Q: What does r2SCAN meta-GGA give for Y4BiSb3 (yttrium bismuth antimonide) [P6_3/mmc, No. 194]?
A: The unit cell volume (16 atoms) is 488.5 Å³.

Task: estimate the r²SCAN+rVV10 result for Tl2SrTiS4 (thallium strontium titanium sulfide) [P2_12_12, No. 18].
Answer: unit cell volume (16 atoms) 426.1 Å³

Q: What does r2SCAN meta-GGA give for intermetallic NiAgAl2 [Imm2, No. 44]?
A: The cell volume V is 113.8 Å³, the number of atoms in the cell is 8 and the volume per atom is 14.22 Å³.

Task: estimate the r2SCAN meta-GGA result for ordered Ba0.5Sr0.5SbAs [Pm, No. 6].
Answer: unit cell volume 186.2 Å³, number of atoms in the cell 6 and volume per atom 31.04 Å³

Q: What does rVV10 give for C24H12Br6 [P-1]?
A: The unit cell volume (Z = 2) is 1158 Å³ and the volume per atom is 13.79 Å³.

Q: What does SevenNet-l3i5 (machine-learned potential) give for Rh3Pt2 [R-3m]?
A: The unit cell volume (hexagonal axes) is 222.7 Å³, the number of atoms in the cell is 15 and the volume per atom is 14.85 Å³.

Task: estimate the MACE-MPA-0 (machine-learned potential) result for Ta2O5 (tantalum oxide) [Pbam, No. 55].
Answer: unit cell volume (Z = 2) 243.2 Å³ and volume per atom 17.37 Å³

Task: estimate the PET-OMat-S (machine-learned potential) result for ordered In0.5Ga0.5As0.5Sb0.5 [R3m, No. 160].
Answer: conventional cell volume (hexagonal axes) 357.6 Å³ and number of atoms in the cell 12